formula & space group & case & method & result \\
\hline
Zr15VO32 & P1 & - & r²SCAN+U & formation energy -3.74 eV/atom \\
rhombohedral NaScS₂ & R3̄m, rhombohedral & at 600 K & DFT (r2SCAN) & lattice thermal conductivity within one 100 nm grain (a) 3.3 W/(m K); lattice thermal conductivity within one 100 nm grain (b) 3.3 W/(m K); lattice thermal conductivity within one 100 nm grain (c) 1.2 W/(m K) \\
Sc4SbP2 & Cmcm & - & DFT (r2SCAN) & plasma frequency 2.21 eV; rms Fermi velocity 2.50 ×10⁵ m/s; resistivity times mean free path 27.2 ×10⁻¹⁶ Ω m²; lowest plasma frequency 1.26 eV; highest plasma frequency 2.66 eV; resistivity times mean free path along best axis 18.8 ×10⁻¹⁶ Ω m² \\
Si3Ge3N8 & R-3m & - & hybrid DFT (HSE06) & calculated smallest direct gap 4.230 eV \\
wurtzite boron monoarsenide & - & (213̄0) slab & r²SCAN+rVV10 & surface energy 1.54 J/m2 \\
orthorhombic Na₂MgPo₂ & Ibam, orthorhombic & - & r²SCAN shifted to the HSE06 gap with spin–orbit coupling & calculated onset above band gap 0.16 eV; onset of direct absorption at 10 per μm 2.64 eV; direct absorption at 589 nm 5.9 per μm; efficiency of an ideal solar cell 0.5 μm thick by direct absorption 28.4 % \\
monoclinic rubidium vanadium(III) pyrophosphate (RbVP₂O₇) & P2₁/c, monoclinic & - & r²SCAN+U & electrons per atom (filled shells, Rb 4p) 6.0; band centre from the valence band top (filled shells, Rb 4p) -9.92 eV; electrons per atom (filled shells, V 3d) 3.0; band centre from the valence band top (filled shells, V 3d) -2.27 eV; electrons per atom (filled shells, P 3p) 1.1; band centre from the valence band top (filled shells, P 3p) -6.88 eV \\
C2/c LaNbO4(010) on F-43m AlP(110) & - & - & r²SCAN+rVV10 & work of separation 0.946 J/m²; shortest distance across 1.83 Å; interface dipole -1.58 eV \\
tetragonal V₃Mo₂ & I4/mmm, tetragonal & on the lattice of Ti3Mo2 & HSE12+SOC & density of states within about 0.2 eV of the Fermi level 0.845 states/eV per atom \\
monoclinic Ba₂GaSnAs & P2₁/m, monoclinic & - & MACE-MPA-0 (machine-learned potential) & lowest optical phonon at the zone centre (negative if imaginary) 37.46 cm⁻¹ \\
orthorhombic CaB₂S₄ & Cccm, orthorhombic & - & r²SCAN shifted to the HSE06 gap & refractive index at 589 nm (along a) 2.42; refractive index at 589 nm (along b) 2.24; refractive index at 589 nm (along c) 2.24 \\
tetragonal Cu₅S₄ & I4̄2m, tetragonal & - & r²SCAN+rVV10, for the best-conducting or the mean polarisation & energy of the lowest plasmon for the best-conducting or the mean polarisation 2.14 eV \\